According to r2SCAN+rVV10, Np2ZrS6 [C2/m, No. 12] has a magnetic moment of 0.00 μB per formula unit.

According to r2SCAN meta-GGA, K3BaNb4O12 [Im-3m] has a magnetic moment of 0.00 μB per formula unit.

At the r2SCAN meta-GGA level, Rh2TeO6 [P4_2/mnm, No. 136] shows a magnetic moment of 0.00 μB per formula unit.

At the r2SCAN meta-GGA level, Zr2Co2FeNi [C2/m, No. 12] (remark: another spin order may be lower) shows a magnetic moment of 3.77 μB per formula unit.

According to MS-B86bl, Ni5Cu3 [Cmmm, No. 65] has a magnetic moment of 2.51 μB per formula unit.

At the N12 level, PdPt6Ni5 [Immm] shows a magnetic moment of 5.45 μB per formula unit.

At the r2SCAN meta-GGA level, ZrTiSn [I4/mmm] (remark: doubtful; other calculations of this phase find no net moment) shows a magnetic moment of 1.14 μB per formula unit.

At the r2SCAN meta-GGA level, CrRu5 [Cm, No. 8] shows a magnetic moment of 0.00 μB per formula unit.